{"compound": "CsLiZrF6", "space_group": "P312", "method": "DFT-LDA", "volume of the conventional unit cell [Å³]": 154.5, "number of formula units Z": 1}
{"compound": "SrCu", "space_group": "R-3m", "method": "r2SCAN+rVV10", "volume of the conventional unit cell (hexagonal axes, Z = 6) [Å³]": 366.8}
{"compound": "hexagonal-diamond Ge", "space_group": "P6_3/mmc", "method": "PET-OMAD-S (machine-learned potential)", "volume of the conventional unit cell [Å³]": 91.08, "number of atoms in the cell": 4, "volume per atom [Å³]": 22.77}
{"compound": "trigonal Te", "space_group": "P3_121", "method": "CHGNet 0.3.0 (machine-learned potential)", "remark": "doubtful: it relaxed to a cell whose proportions differ from the given one's by over 8%", "volume of the conventional unit cell [Å³]": 114.8, "number of atoms in the cell": 3}
{"compound": "(PF3)(P2O2F4)", "space_group": "P1", "method": "r2SCAN+D4", "volume of the conventional unit cell [Å³]": 190.3, "number of atoms in the cell": 12, "volume per atom [Å³]": 15.86}
{"compound": "GaAlSb2", "space_group": "Pmc21", "method": "SevenNet-l3i5 (machine-learned potential)", "volume of the conventional unit cell [Å³]": 240.4, "number of atoms in the cell": 8}
{"compound": "Cd3S2Cl2", "space_group": "I2_13", "method": "r2SCAN+rVV10", "volume of the conventional unit cell (Z = 4) [Å³]": 665.3}
{"compound": "double perovskite Cs2NaScCl6", "space_group": "Fm-3m", "method": "vdW-DF2", "volume of the conventional unit cell (40 atoms) [Å³]": 1210}
{"compound": "Fe3Ga2", "space_group": "R-3m", "method": "r2SCAN meta-GGA", "volume of the conventional unit cell (hexagonal axes, Z = 6) [Å³]": 411.0}
{"compound": "Ti2CuGa", "space_group": "P4/mmm", "method": "r2SCAN meta-GGA", "volume of the conventional unit cell (Z = 1) [Å³]": 59.64}
{"compound": "HfZrTaS6", "space_group": "R3", "method": "r2SCAN+D3(BJ)", "volume of the conventional unit cell (hexagonal axes) [Å³]": 572.9, "number of formula units Z": 3}
{"compound": "Ta8Ga", "space_group": "I4/mmm", "method": "GGA-PBEsol", "volume of the conventional unit cell (18 atoms) [Å³]": 312.8}
{"compound": "monoclinic AlNbO4", "space_group": "C2/m", "method": "SevenNet-0 (machine-learned potential)", "volume of the conventional unit cell (24 atoms) [Å³]": 293.2}
{"compound": "Ag3Mn2O5", "space_group": "P-1", "method": "r2SCAN+U", "volume of the conventional unit cell (Z = 2) [Å³]": 233.4}
{"compound": "Pb3Ge5", "space_group": "Amm2", "method": "GGA-PBEsol", "volume of the conventional unit cell (16 atoms) [Å³]": 468.4}
{"compound": "Au2CdSnSe4", "space_group": "I-42m", "method": "r2SCAN+D3(BJ)", "volume of the conventional unit cell [Å³]": 435.2, "number of formula units Z": 2}
{"compound": "ScCu2Zn9", "space_group": "I4_1/amd", "method": "r2SCAN meta-GGA", "volume of the conventional unit cell [Å³]": 688.3, "number of formula units Z": 4}
{"compound": "ZrPt3S4Se4", "space_group": "P3m1", "method": "HSE06+D3(BJ)", "volume of the conventional unit cell [Å³]": 237.9, "number of atoms in the cell": 12}
{"compound": "Ca4Bi4O8IBrCl2", "space_group": "Cm", "method": "MACE-MPA-0 (machine-learned potential)", "volume of the conventional unit cell [Å³]": 844.2, "number of formula units Z": 2}
{"compound": "Ba2AuO4", "space_group": "I4/mmm", "method": "GGA-PBEsol", "volume of the conventional unit cell (14 atoms) [Å³]": 223.8, "volume per atom [Å³]": 15.99}
{"compound": "Zr2NbO6", "space_group": "Immm", "method": "GGA-PBE", "volume of the conventional unit cell (18 atoms) [Å³]": 198.3}
{"compound": "Cs2NaLiTeSe", "space_group": "I2_12_12_1", "method": "r2SCAN meta-GGA", "volume of the conventional unit cell [Å³]": 844.4, "number of formula units Z": 4}
{"compound": "CaNiCoO(PO4)2", "space_group": "Pm", "method": "r2SCAN+U", "volume of the conventional unit cell [Å³]": 656.3, "number of atoms in the cell": 56}
{"compound": "TiBiO3", "space_group": "R-3", "method": "PBE+D3(BJ)", "volume of the conventional unit cell (hexagonal axes) [Å³]": 406.3, "number of formula units Z": 6}